Calculated properties

With r²SCAN, we obtain for TiP2 (space group Pnma) a net magnetization of 0.00 μB/atom. With PET-OMat-S (machine-learned potential), we obtain for Ga2Co2Ir2FeMn (space group P-4m2, #115) (remark: without LO-TO splitting) a highest optical phonon frequency at Γ of 266 cm-1. With HSE06, we obtain for the (001) Ga3La surface (space group C2/m, #12) (t_film = 13.9 Å) a vacuum work function of 3.91 eV. Calculations on a film of face-centered cubic Al(111) on tetragonal MgF2(100) with r2SCAN+rVV10 (remark: this method failed a lab check: work of separation) yield an ideal work of separation of 0.218 J/m². Calculations on Ga3Pd12Nb (space group P4/mmm, #123) with r²SCAN yield a Ga 4p PDOS per atom integrated over occupied states of 1.9 and a normalized first moment of the occupied Ga 4p projected density of states about EF of -3.79 eV. Calculations on SrPt3O4 (space group Pm-3n) with r²SCAN yield an avg. Bader charge (Sr) of 1.59 e, an avg. Bader charge (Pt) of 0.81 e and an avg. Bader charge (O) of -1.00 e. With r2SCAN with HSE06 band edges, we obtain for the Mg vacancy (VMg) in CdHgMg2S4 (space group I-42m, #121) (growth conditions giving the lowest defect formation energy) (remark: further charges may be stable) a defect formation energy ΔHD,q (q = +4, EF = EV) of 0.30 eV, a defect formation energy ΔHD,q (q = +3, EF = EV) of 0.40 eV, a defect formation energy ΔHD,q (q = +2, EF = EV) of 0.54 eV, a defect formation energy ΔHD,q (q = 0, EF = EV) of 2.44 eV, a defect formation energy ΔHD,q (q = -1, EF = EV) of 3.44 eV and a defect formation energy ΔHD,q (q = -2, EF = EV) of 4.89 eV. With r²SCAN, we obtain for Am2ZnRaO5 (space group I4/mcm, #140) a Zn 3d PDOS per atom integrated over occupied states of 9.9, an occupied Zn 3d band centre relative to the VBM of -6.71 eV, an Am 6d PDOS per atom integrated over occupied states of 1.2, an occupied Am 6d band centre relative to the VBM of -4.20 eV, an Am 5f PDOS per atom integrated over occupied states of 6.2 and an occupied Am 5f band centre relative to the VBM of -0.92 eV. With r2SCAN+rVV10, we obtain for NaSbTe2 (space group R-3m, #166) an avg. Bader charge (Na) of 0.84 e, an avg. Bader charge (Sb) of 0.73 e and an avg. Bader charge (Te) of -0.78 e. With HSE06, we obtain for Pb2TlBrCl4 (space group C2/m, #12) a theoretical smallest direct gap of 3.70 eV, a theoretical Eg (with SOC) of 3.12 eV and a theoretical min. direct gap (incl. SOC) of 3.16 eV. With HSE06 with independent particles, we obtain for FeOF (space group P42/m, #84) an Abbe value based on the HSE06 electronic structure of 17.1, a HSE06 high-frequency dielectric constant in the independent-particle approximation of 3.75 and an absorption coefficient α at λ = 193 nm from the HSE06 band structure of 53.48 per μm. With r²SCAN, we obtain for Nb5Ge3 (space group I4/mcm) (at 5 GPa) an electronic DOS in a window of about ±0.4 eV centered on the Fermi energy of 0.404 states/eV per atom. Calculations on Hg3ZnS4 (space group Amm2, #38) with HSE06 yield a volume per atom of 25.6 A^3/atom. With r²SCAN, we obtain for Ga4Pt2YGd (space group Amm2, #38) a net magnetization of 0.00 μB/atom. With r2SCAN+rVV10, we obtain for a film of orthorhombic Cu2GeTe3(121) on MgCu2-type ZrW2(111) a shortest film–substrate distance of 2.57 Å. Calculations on CuRh2Ba2 (space group Immm, #71) with r²SCAN yield an unscreened Drude plasma frequency ħω_p of 3.16 eV, a lowest bare plasma energy over all polarisations of 1.85 eV, a lowest plasmon energy of 8.97 eV, a solar absorptivity of the opaque material of 48 %, a daylight transmittance of a 10 nm film of 29 % and a hyperbolic window width of 0.00 eV. Calculations on 237Np Mössbauer spectroscopy of NpInBaO6 (space group P-31c, #163) with r²SCAN yield a δIS (Np, rel. to NpAl2) of -81 mm/s, an electric quadrupole interaction parameter eQV_zz for neptunium of 4.25 mm/s, an electric field gradient Vzz at Np of 2.17 ×10²¹ V/m² and an asymmetry parameter of the electric field gradient at Np of 0.00. With r2SCAN+rVV10, we obtain for R-3m PtCoO2(0001) on Pnma NdRhO3(011) (remark: this method failed a lab check: work of separation) an ideal work of separation of 3.69 J/m². With r²SCAN, we obtain for MgV2Rh9 (space group P4/mmm) a K0 of 239 GPa. With r2SCAN+U and HSE06, we obtain for CrAlSbO6 (space group P42nm, #102) a position of the strongest infrared absorption band of 499 cm-1, an intensity of the strongest IR band of 2937 km/mol, a ΣI_IR of 11075 km/mol and a highest longitudinal-optic (LO) polar mode frequency of 840 cm-1. Calculations on LiSc2BiO6 (space group R3) with GW (G₀W₀@r2SCAN) yield a theoretical largest gap near EF of 4.044 eV and a theoretical HOMO-LUMO gap of 4.044 eV. With r2SCAN+rVV10, we obtain for a film of face-centered cubic Al(100) on cubic PbSe(100), lattice match 2 (remark: this method failed a lab check: work of separation) an ideal work of separation of 0.683 J/m². Calculations on Pd5Au4Zn (space group P4/mmm) with r²SCAN yield a nearest-neighbour bond length d(Pd–Zn) of 2.58 Å and a nearest-neighbour bond length d(Pd–Au) of 2.81 Å. Calculations on PtRb2H4 (space group P42/mnm, #136) with r²SCAN yield a high-frequency dielectric constant of 2.73, an ionic dielectric constant ε_ion of 2.64, an index of refraction of 1.65, a birefringence magnitude of 0.024, a below-bandgap Fresnel reflectance of 0.060 and an electronic polarizability of 12.6 Å³ per formula unit. With HSE12, we obtain for Sn2Ag2Ni (space group P-6m2, #187) (remark: without LO-TO splitting) a highest optical phonon frequency at Γ of 206 cm-1. Calculations on LaCrAsO (space group P4/nmm) with r²SCAN yield a √⟨u_c²⟩ of La at 298 K of 0.079 Å, an rms displacement of La perpendicular to c at 298 K of 0.071 Å, a √⟨u_c²⟩ of Cr at 298 K of 0.092 Å, an rms displacement of Cr perpendicular to c at 298 K of 0.099 Å, a √⟨u_c²⟩ of As at 298 K of 0.098 Å and an rms displacement of As perpendicular to c at 298 K of 0.093 Å. With r²SCAN, we obtain for rocksalt GeS a R at λ = 450 nm of 70 %, a R at λ = 550 nm of 62 %, a R at λ = 633 nm of 60 % and a R at λ = 650 nm of 60 %. With r2SCAN+D3(BJ), we obtain for MoW3S3Se5 (space group P3m1, #156) ((0001) biaxial strain, ε∥ = +2%, ε⊥ = 0) a mean distance to the closest neighbouring atom of 2.482 Å, a d_min(Se–first shell) of 2.527 Å and a distance from Se to its farthest first-shell neighbor of 2.539 Å. Calculations on IrCa2Ge3 (space group Fmmm, #69) with r²SCAN yield an imaginary part of the dielectric constant due to interband transitions at 3 eV of 12 and an imaginary part of the dielectric constant due to interband transitions at 5 eV of 6.6. With r²SCAN, we obtain for Sc6Ir5Ga (space group Immm) (remark: metallic, and in good metals electrons carry most of the heat) a ratio of bulk modulus to shear modulus of 2.17, a longitudinal speed of sound of 4.94 km s⁻¹, a S-wave velocity VS of 2.64 km s⁻¹, an average sound velocity of 2.95 km s⁻¹, a Debye temperature of 342 K and a theoretical minimum κL of 0.86 W/(m·K). Calculations on Ga9Ni2Ba3 (space group Immm, #71) with r²SCAN yield a plasma frequency ωp of 3.11 eV, a vF,rms of 4.47 ×10⁵ m/s, a product of electrical resistivity ρ and carrier mean free path λ of 25.1 ×10⁻¹⁶ Ω m², a minimum plasma frequency of 2.63 eV, a Drude plasma energy (maximum over directions) of 3.85 eV and a product of bulk resistivity and mean free path (ρ0λ) along the optimal axis of 17.5 ×10⁻¹⁶ Ω m². With r2SCAN+rVV10, we obtain for a film of orthorhombic MoP2(111) on rhombohedral RbLaSe2(0001) a shortest film–substrate distance of 3.35 Å and an interfacial dipole energy of 2.46 eV.